Computed values

r²SCAN predicts that Sc4ZrCu (space group P4/mmm) has a unit cell volume of 132.8 Å³, a number of formula units Z of 1 and a volume per atom of 22.13 Å³. LDA predicts that In2GaAlSb3As (space group Pm) has a conventional cell volume of 469.7 Å³ and a number of formula units Z of 2. r²SCAN gives barium hexafluorogermanate (space group R-3m) a unit-cell volume (hexagonal axes) of 331.7 Å³, a number of atoms in the cell of 24 and a volume per atom of 13.82 Å³. r²SCAN predicts that LiNbO3-type magnesium metastannate has a conventional cell volume (hexagonal axes) of 333.6 Å³ and a number of atoms in the cell of 30.